Simulation summary

1. Sc11Ag4Zn9 (Cmmm, #65): DFT (r2SCAN) energy above the hull (EAH) 59 meV atom⁻¹, cohesive energy per atom 3.20 eV atom⁻¹, electronic density of states at the Fermi level N(EF) 0.72 per eV per atom, unenhanced Sommerfeld coefficient γ 40.6 mJ/(mol K²), calculated density 5.55 g/cm3
2. CaYAgGe (F-43m, #216): DFT (r2SCAN) energy above the hull (EAH) 109 meV atom⁻¹, cohesive energy per atom 3.81 eV atom⁻¹, electronic density of states at the Fermi level N(EF) 0.34 per eV per atom, unenhanced Sommerfeld coefficient γ 3.16 mJ/(mol K²), calculated density 5.50 g/cm3
3. ZrIrIn (P-62m, #189): DFT (r2SCAN) energy above the hull (EAH) 4 meV atom⁻¹, cohesive energy per atom 5.80 eV atom⁻¹, electronic density of states at the Fermi level N(EF) 0.29 per eV per atom, unenhanced Sommerfeld coefficient γ 2.07 mJ/(mol K²), calculated density 11.68 g/cm3, formation energy per atom including spin-orbit coupling -0.727 eV atom⁻¹
4. ZrPdCuAl (F-43m): DFT (r2SCAN) energy above the hull (EAH) 14 meV atom⁻¹, cohesive energy per atom 4.94 eV atom⁻¹, electronic density of states at the Fermi level N(EF) 0.36 per eV per atom, unenhanced Sommerfeld coefficient γ 3.44 mJ/(mol K²), calculated density 7.57 g/cm3
5. La2Ir5Ga4 (Fmmm): DFT (r2SCAN) energy above the hull (EAH) 36 meV atom⁻¹, cohesive energy per atom 5.73 eV atom⁻¹, electronic density of states at the Fermi level N(EF) 0.42 per eV per atom, unenhanced Sommerfeld coefficient γ 10.8 mJ/(mol K²), calculated density 12.21 g/cm3, formation energy per atom including spin-orbit coupling -0.731 eV atom⁻¹
6. Li2TiV2S6 (C2/m): DFT (r2SCAN) energy above the hull (EAH) 1 meV atom⁻¹, cohesive energy per atom 4.58 eV atom⁻¹, electronic density of states at the Fermi level N(EF) 0.14 per eV per atom, unenhanced Sommerfeld coefficient γ 3.7 mJ/(mol K²), calculated density 3.13 g/cm3
7. CaNi5Sn3 (Cmcm, #63): DFT (r2SCAN) energy above the hull (EAH) 85 meV atom⁻¹, cohesive energy per atom 4.12 eV atom⁻¹, electronic density of states at the Fermi level N(EF) 0.58 per eV per atom, unenhanced Sommerfeld coefficient γ 12.33 mJ/(mol K²), calculated density 7.42 g/cm3, formation energy per atom including spin-orbit coupling -0.216 eV atom⁻¹
8. V6MnFe (I4/mmm, #139): DFT (r2SCAN) energy above the hull (EAH) 9 meV atom⁻¹, cohesive energy per atom 4.58 eV atom⁻¹, electronic density of states at the Fermi level N(EF) 0.70 per eV per atom, unenhanced Sommerfeld coefficient γ 13.20 mJ/(mol K²), calculated density 6.74 g/cm3